- Ti2RhPdCu2Al2 [P-4m2]: r2SCAN resistivity–mean free path product along the worst axis 15.4 ×10⁻¹⁶ Ω m²
- rhombohedral CaAu4ZnAl2 [R-3m]: r2SCAN resistivity–mean free path product along the worst axis 22.3 ×10⁻¹⁶ Ω m²
- orthorhombic TbMgNi [Cmcm]: r2SCAN resistivity–mean free path product along the worst axis 15.1 ×10⁻¹⁶ Ω m²
- tetragonal Hf2FePt [P4/mmm]: r2SCAN resistivity–mean free path product along the worst axis 13.0 ×10⁻¹⁶ Ω m², spin polarisation of the current 29 %